* monoclinic C<sub>9</sub>H<sub>15</sub>ClN<sub>2</sub>O<sub>3</sub> (space group No. 4): r2SCAN+rVV10 shifted to the HSE06 gap refractive index n (λ → ∞) 1.67, optical permittivity ε<sub>opt</sub> 2.77, refractive index at a wavelength of 589 nm 1.70, long-wavelength birefringence 0.175, birefringence value (Δn) at λ = 589 nm 0.196, Abbe coefficient 31
* tetragonal YZn<sub>3</sub>Si (space group No. 107): DFT-r2SCAN plasma frequency ω<sub>p</sub> 4.22 eV, rms electron group velocity at E<sub>F</sub> 8.12 ×10⁵ m/s, resistivity–mean free path product (ρλ) 23.3 ×10⁻¹⁶ Ω m², lowest free-carrier plasma energy 2.94 eV, largest principal value of ω<sub>p</sub> 4.73 eV, electrical resistivity times electron mean free path (ρ·λ) for transport along the best axis 19.1 ×10⁻¹⁶ Ω m²
* tetragonal Cs<sub>3</sub>Pa<sub>2</sub>Se<sub>5</sub>F<sub>2</sub> (space group No. 139): r2SCAN+rVV10 DOS(E<sub>F</sub>) (with SOC) 0.93 per eV per atom
* tetragonal ordered In<sub>0.2</sub>Al<sub>0.8</sub>P<sub>0.2</sub>Sb<sub>0.8</sub> (space group No. 82), 1 GPa: DFT-HSE06 calculated energy gap 1.76 eV
* PdF4 (space group I41md): DFT-PBEsol E<sub>form</sub> -1.19 eV atom⁻¹
* Heusler ScNi<sub>2</sub>Al: DFT-r2SCAN average Bader volume of Sc 9.7 Å^3, average Bader volume of Ni 17.7 Å^3, average Bader volume of Al 9.2 Å^3
* MgCr2SnSe6 (space group R3): DFT-r2SCAN effective DOS N<sub>v</sub> (T = 300 K) 1.2e+20 per cm³, ΔE to next VB (same spin) 0.00 eV, absolute energy difference between the majority- and minority-spin VBMs 0.11 eV
* W5Mo (space group C2/m): DFT-r2SCAN mean atomic volume 15.9 Å3/atom
* CaAg6Ge2 (space group P4/mmm), -2% biaxial strain in the (001) plane: rev-vdW-DF2 N(E) within ~0.2 eV of E<sub>F</sub> 0.319 states/eV per atom
* monoclinic SrPt<sub>2</sub>AlSn (space group No. 11): DFT-r2SCAN real relative permittivity (n² − k²) at 633 nm -6.7, imaginary part of the relative permittivity at 633 nm 11
* tetragonal NiAgIn<sub>4</sub> (space group No. 123), 3 GPa: DFT-HSE06 mean atomic volume 20.9 Å3/atom
* wurtz-stannite Cu<sub>2</sub>MnSiSe<sub>4</sub>, for T = 300 K: DFT-r2SCAN κ<sub>lat</sub> (a axis) 3.3 W m⁻¹ K⁻¹, LTC along the b-axis 2.9 W m⁻¹ K⁻¹, lattice thermal conductivity along the c axis 3.6 W m⁻¹ K⁻¹
* orthorhombic SrLa<sub>4</sub>Pt<sub>4</sub> (space group No. 62): DFT-r2SCAN mean atomic volume 26.5 Å3/atom
* orthorhombic Ag<sub>2</sub>Bi<sub>2</sub>SeS<sub>3</sub> (space group No. 44): DFT-r2SCAN (remark: has imaginary modes) optical permittivity ε<sub>opt</sub> 27.4, optical refractive index 5.24, birefringence Δn 2.209, reflectivity below the band gap 0.462, electronic dipole polarizability 39.9 Å³ per formula unit, largest ω<sub>LO</sub> among the polar modes 229 cm⁻¹
* cubic MnCu<sub>3</sub> (space group No. 221), diffusion of interstitial Cu, path: the easiest: r2SCAN on a learned potential's paths migration energy barrier 0.08 eV
* RhAsP (space group P21/c): r2SCAN + spin-orbit coupling (remark: The undoped crystal's own electrons and holes change the coefficient by 10 μV/K or more up to 10¹⁸ per cm³ at 600 K and up to 10¹⁹ at 900 K, and the second set's often at heavier doping and lower temperature too. Those values hang on the gap, and on giving electrons and holes the same relaxation time. r2SCAN usually makes a gap too narrow. HSE06 gives these bands a gap of 0.87 eV) intrinsic thermopower along the most conductive direction at 300 K 826 uV/K, intrinsic thermopower along the most conductive direction at 600 K 409 uV/K, intrinsic thermopower along the most conductive direction at 900 K 281 uV/K, Seebeck coeff. (intrinsic, 2nd most conductive direction, 300 K) 838 uV/K, Seebeck coeff. (intrinsic, 2nd most conductive direction, 600 K) 434 uV/K, Seebeck coeff. (intrinsic, 2nd most conductive direction, 900 K) 296 uV/K
* MnFe15 (space group Pm-3m): AM05 N(E) within ~0.4 eV of E<sub>F</sub> 1.009 states/eV per atom, spin polarisation near the Fermi level 37.34 %, largest single-site spin moment (m<sub>max</sub>) 2.375 μ_B
* monoclinic AgC<sub>3</sub>O<sub>5</sub>N<sub>5</sub> (space group No. 14): r2SCAN shifted to the HSE06 gap refractive index n (λ → ∞) 1.93, optical permittivity ε<sub>opt</sub> 3.72, refractive index at a wavelength of 589 nm 2.04, long-wavelength birefringence 0.236, birefringence value (Δn) at λ = 589 nm 0.304, optical absorption edge at 1 μm⁻¹ (direct transitions only) 2.77 eV
* CrB-type NbB (space group No. 63): SevenNet-0 (machine-learned potential) (remark: without LO-TO splitting) maximum zone-center phonon frequency (no LO-TO splitting) 582 cm⁻¹
* Y3PdPt2 (space group Cmmm): DFT-r2SCAN mean Bader effective charge Q<sub>B</sub> of Y 1.72 e, mean Bader effective charge Q<sub>B</sub> of Pd -1.45 e, mean Bader effective charge Q<sub>B</sub> of Pt -1.86 e
* SrCrO(AsO4) (space group C2/c): r2SCAN+U mean local plus induced spin moment per Cr atom 3 μ_B
* ScAu5 (space group P4/mmm): DFT-PBEsol bulk modulus B<sub>0</sub> 149 GPa
* cubic MoMnIrSi (space group No. 216): DFT-r2SCAN electronic density of states at the Fermi level N(E<sub>F</sub>) 0.27 per eV per atom
* amorphous Si–N–O (36.4 at.% Si, 18.2 at.% N and 45.5 at.% O), interstitial Co (Co<sub>i</sub>): DFT-HSE06 (remark: this method missed its lab check in oxides; a learned potential made the glass; HSE06 spreads holes too much in silica) site-to-site standard deviation of the vertical transition level (+2 → +1) relative to the valence band maximum 0.42 eV, site-to-site standard deviation of the vertical transition level (+1 → +2) relative to the valence band maximum 0.46 eV, site-to-site standard deviation of the vertical transition level (0 → +1) relative to the valence band maximum 0.88 eV
* Ir<sub>2</sub>P(111) (Fm-3m) covered by Bi<sub>3</sub>Se<sub>4</sub>(0001) (R-3m): r2SCAN+rVV10 work per unit area to separate the interface into two free surfaces 1.61 J m-2, minimum distance across the interface d<sub>min</sub> 2.44 Å, Φ(Bi<sub>3</sub>Se<sub>4</sub>) − Φ(Ir<sub>2</sub>P) 0.0252 eV
* Ba2Ag3Al4Sn (space group P-4m2), neutral Ba vacancy, 30-atom cell: DFT-r2SCAN average outward breathing displacement of the defect's nearest neighbours -0.058 Å, maximum atomic displacement in the host lattice 0.176 Å
* SrHfAs2 (space group R3m): r2SCAN+rVV10 average Bader volume of Sr 19.7 Å^3, average Bader volume of Hf 14.5 Å^3, average Bader volume of As 32.2 Å^3
* cubic Ca<sub>3</sub>LaTe<sub>4</sub> (space group No. 221): DFT-r2SCAN mean atomic volume 32.9 Å3/atom
* rhombohedral ZnInAsSe (space group No. 160), (0001)-plane biaxial strain: +4.5%: WC mean atomic volume 27.0 Å3/atom
* Ca2Cr2O7 (space group C2/m): r2SCAN + spin-orbit coupling MAE/V 0.0077 MJ/m³, magnetic anisotropy energy (MAE) 0.0038 meV per magnetic atom
* orthorhombic GeAsSe (space group No. 52), N-for-Se substitution (N<sub>Se</sub>), optimal growth conditions for forming the defect: r2SCAN+rVV10 with HSE06 band edges midgap formation energy 2.56 eV
* ZrNbGe (space group Pnma): DFT-r2SCAN shortest Nb–Ge bond length 2.66 Å, shortest Zr–Ge bond length 2.80 Å